DFT results

Crystal, Symmetry, Method, Modulus of rigidity [GPa], Young modulus [GPa]
manganese cobalt boride (Mn2CoB2), "P4/mbm, tetragonal", DFT-r2SCAN, 160, 387